With r2SCAN+U, we obtain for Ba1 Ni1 O5 Yb2 [Immm, #71] a volume of the unit cell of 238.7 Å³ and a number of formula units Z of 2.